{"compound": "TiW2Ni", "space_group": "F-43m, no. 216", "method": "r2SCAN meta-GGA", "site magnetic moment (max.) [μ_B]": 0.61, "saturation magnetization [T]": 0.00, "magnitude of the spin polarisation of the Fermi-level density of states [%]": 0.00, "min(E_non-FM) − EFM [meV per magnetic atom]": -18}
{"compound": "HgCdS2", "space_group": "Pna21", "system": "(110) surface, ending in HgS over HgS and, on the other side, ending in HgS over CdS", "method": "r2SCAN+rVV10", "average surface energy of the two slab faces [J m⁻²]": 0.40, "average isotropic surface stress (positive = tensile) [N/m]": 0.0}
{"compound": "GdFeSb3", "space_group": "Pbcm", "method": "r2SCAN+DMFT at 600 K with a fixed double counting", "DMFT magnetic-ion character of the band-edge states (lesser of the two edge values, 0 if there is no gap or a broad band defines it) [%]": 0.00, "mean persistent Fe moment (DMFT) [μ_B]": 0.68}
{"compound": "PbO2", "space_group": "Pnma, no. 62", "system": "-1.5% equibiaxial strain in (010)", "method": "HSE06 hybrid DFT", "remark": "doubtful", "calculated band gap Eg [eV]": 0.40, "measured": "unstrained PbO2 (β, P42/mnm): optical gap 1.7 eV"}